Simulation summary

We ran DFT (r2SCAN) on CaSbO2Br in P21/m and found that its electron mass (along b) is 0.56 m_e, its electron mass (at 3° from [10−1]) is 0.88 m_e and its electron mass (at 5° from [101]) is 11 m_e.
We ran DFT (r2SCAN) on epsilon-Ag3Sn in Pmmn and found that its field gradient Vzz (Sn) is 0.99 ×10²¹ V/m² and its field gradient's asymmetry (Sn) is 0.28.
We ran DFT (r2SCAN) on tristrontium silicate in I4/mcm and found that its mean electron mass is 0.47 electron masses.
We ran r2SCAN+rVV10 shifted to the HSE06 gap on C14H10N2OS in Pc and found that its refractive index at long wavelengths is 2.04, its electronic permittivity is 4.14, its refractive index at 589 nm is 2.27, its birefringence at long wavelengths is 0.391, its birefringence at 589 nm is 0.568 and its onset of direct absorption at 1 per μm is 2.66 eV.
We ran r2SCAN+rVV10 on GeSi13C14 in P3 and found that its density is 3.45 g/cm³, its energy above competing phases is 30 meV/atom and its cohesive energy is 6.51 eV/atom.
We ran r2SCAN + SOC on MgCd2O3 in Cmc21 (remark: The undoped crystal's own electrons and holes change the coefficient by 10 μV/K or more up to 10¹⁸ per cm³ at 900 K, and the second set's often at heavier doping and lower temperature too. Those values hang on the gap, and on giving electrons and holes the same relaxation time. r2SCAN usually makes a gap too narrow. HSE06 gives these bands a gap of 2.27 eV) and found that its undoped carriers of each sign (900 K) is 4.2e+16 per cm³.
We ran HSE06 + SOC on ThAgPO in P4/nmm and found that its undoped Seebeck coefficient with scattering by density of states (300 K) is -177 μV/K, its undoped Seebeck coefficient with scattering by density of states (600 K) is -119 μV/K and its undoped Seebeck coefficient with scattering by density of states (900 K) is -100 μV/K.
When CaIn2Cl6 in C2/c is calculated with r2SCAN+rVV10, the field gradient Vzz (Ca) is 1.51 ×10²¹ V/m², the field gradient's asymmetry (Ca) is 0.57, the quadrupole coupling size (Ca) is 1.49 MHz, the highest NQR line (Ca) is 0.308 MHz, the field gradient Vzz (In) is -16.5 ×10²¹ V/m² and the field gradient's asymmetry (In) is 0.23.
When Cd4Be3Si3O12Se in P-43n is calculated with DFT (r2SCAN), the field gradient Vzz (Si) is 0.37 ×10²¹ V/m², the field gradient's asymmetry (Si) is 0.00, the field gradient Vzz (O) is -5.19 ×10²¹ V/m², the field gradient's asymmetry (O) is 0.75, the quadrupole coupling size (O) is 3.22 MHz and the highest NQR line (O) is 0.887 MHz.
We ran r2SCAN+rVV10 on a-Hf0.6Y0.3Al0.1OxNy (N/(N+O) = 0.5) (remark: a learned potential made the glass) and found that its density is 7.99 g/cm³.
We ran SevenNet-l3i5 (machine-learned potential) on Sc5Hf3O8 in R-3m (remark: without LO-TO splitting) and found that its top optical phonon is 475 cm⁻¹.
When ordered Cd0.125Zn0.875Se in F-43m is calculated with DFT (r2SCAN), the mean linear thermal expansion (1000 K) is 8.4 ppm/K and the mean linear thermal expansion (1300 K) is 8.4 ppm/K.
We ran DFT (r2SCAN) on Ho2Ru3Ge5 in Ibam and found that its energy of formation is -0.7 eV per atom.
We ran HSE06 with spin-orbit coupling where it matters, at 300 K on AgIn2AsSe2 in I-4m2 and found that its density-of-states mass of the holes in HSE06 is 0.44 mₑ.
When FrRb3S2 in P-4m2 is calculated with r2SCAN+rVV10, the energy above hull is 20 meV/atom, the density is 3.72 g/cm³ and the formation energy with spin-orbit coupling is -1.201 eV/atom.
When ordered BaIn0.5Al0.5 in R3m is calculated with PET-OMat-S (machine-learned potential) (remark: without LO-TO splitting), the top optical phonon is 263 cm⁻¹.
When NaSrPS4 in P21/m is calculated with r2SCAN+rVV10, the energy of formation is -1.3 eV per atom.
When the (111) surface of Ba2MgTeO6 in Fm-3m (ending in half a plane of Mg over BaO3, from the bulk band edges) is calculated with DFT (r2SCAN), the surface electron affinity is 1.4 eV.
When InSn2I5 in I4/mcm is calculated with r2SCAN+rVV10, the electrons per atom (filled shells, I 5p) is 5.2 and the band centre from the valence band top (filled shells, I 5p) is -1.83 eV.
We ran DFT (r2SCAN) on K2SrHfH8 in I-4 and found that its field gradient Vzz (Sr) is 3.33 ×10²¹ V/m², its field gradient's asymmetry (Sr) is 0.00, its quadrupole coupling size (Sr) is 24.6 MHz, its highest NQR line (Sr) is 4.09 MHz, its field gradient Vzz (Hf) is -21.0 ×10²¹ V/m² and its field gradient's asymmetry (Hf) is 0.00.
We ran DFT (r2SCAN) on Ti5V8 in R-3m and found that its nearest neighbours (V–V) is 2.42 Å, its nearest neighbours (Ti–V) is 2.66 Å and its nearest neighbours (Ti–Ti) is 2.82 Å.
We ran r2SCAN+U on NaCrF4 in P21/c and found that its elastic constant (C46) is -1.1 GPa.
When Ca2IrSi in R3m is calculated with r2SCAN+rVV10, the layer strain when freed is 1.9 %, the layer spacing in the crystal is 7.65 Å and the shortest contact between layers is 4.36 Å.
When Ge5Si in P21 is calculated with optB88-vdW (remark: doubtful: it includes the strain energy of another functional's geometry), the energy of formation is 0.2 eV per atom.